| formula | symmetry | method | result |
|---|---|---|---|
| In₂Ga₃P₄As | Cm | GFN1-xTB (tight binding) | volume of the unit cell 475.6 Å³; number of formula units Z 2 |
| C₉H₂₁CuIN₃ | P1̄ | r2SCAN+rVV10 | volume of the unit cell 635.6 Å³; number of formula units Z 2 |
| AgInS₂ | Aem2 | r2SCAN meta-GGA | volume of the unit cell 792.0 Å³; number of formula units Z 8 |
| UTeO₅ | Ama2 | r2SCAN+rVV10 | volume of the unit cell 474.0 Å³; number of atoms in the cell 28 |